Calculated properties

DFT-LDA predicts that Cs₂TiI₂Br₄ in #139 has a volume of 32.9 Å³/atom.
r2SCAN meta-GGA predicts that Sc₂AuAl in #123 has a volume of 19.3 Å³/atom.
r2SCAN meta-GGA gives Cu₂(SO₄)₃ in #148 a volume of 12.1 Å³/atom.
rev-vdW-DF2 gives A15 Mo₃Ge a volume of 15.1 Å³/atom.
DFT-LDA predicts that HfMoS2Te2 in P-6m2 has a volume of 20.9 Å³/atom.
r2SCAN meta-GGA gives Sr2PrSbO6 in P21/c a volume of 15.0 Å³/atom.
r2SCAN meta-GGA gives Rb2LiSn4 in P-1 a volume of 36.4 Å³/atom.
DFT-LDA predicts that In₂Al₂NAs₃ in #8 has a volume of 21.0 Å³/atom.